{"formula": "pyrite-type palladium diantimonide", "xc": "DFT-r2SCAN", "L*": 84, "CIE a*": 1, "b*": 0.00, "CIELAB chroma C*": 1}
{"formula": "Mg23Ga6", "sg": "Fm-3m", "xc": "DFT-r2SCAN", "L*": 91, "CIE a*": 0.00, "b*": 0.00, "CIELAB chroma C*": 1}
{"formula": "CuCoS4", "sg": "P2/m", "xc": "DFT-r2SCAN", "L*": 57, "CIE a*": -1, "b*": -7, "CIELAB chroma C*": 7}
{"formula": "NiPdB", "sg": "Fdd2", "xc": "DFT-r2SCAN", "L*": 76, "CIE a*": 2, "b*": 4, "CIELAB chroma C*": 4}
{"formula": "La2ZnIn8", "sg": "P4/mmm", "xc": "DFT-r2SCAN", "L*": 88, "CIE a*": -1, "b*": 5, "CIELAB chroma C*": 5}
{"formula": "LaPd5In2", "sg": "Immm", "xc": "DFT-r2SCAN", "L*": 77, "CIE a*": -1, "b*": 2, "CIELAB chroma C*": 2}